Calculated properties

Crystal & Space group & Case & Functional & Surface electron affinity [eV] \\
\hline
Ag(NH3)Br & P21/m & (100) surface, ending in Br over 2 H, from the bulk band edges & HSE & 4.01 \\
rhombohedral CdGa$_4$As$_4$Se(01$\bar{1}$20) surface & R3m & CdGa$_4$As$_4$Se-terminated, with CdGa$_4$As$_4$Se beneath, from the bulk band edges & HSE & 4.31 \\
Al2Ge2O7 & C2/c & (11-1) surface, ending in 2 O over AlO, from the bulk band edges & r²SCAN & 3.71 \\
GeVO4 & Cmmm & (100) surface, ending in O over GeVO2, from the bulk band edges & HSE & 5.08 \\